Calculations on C13H13N3OS (space group P21) with r2SCAN+rVV10 yield a DOS effective mass m_d* of the conduction band of 2.5 m_0, an effective density of states for electrons at T = 300 K of 9.8e+19 cm^-3, an energy difference between the first and second conduction bands of 0.08 eV, a hole effective mass of 28 m_0, a hole density-of-states effective mass of 20 m_0 and an effective density of states for holes at T = 300 K of 2.2e+21 cm^-3.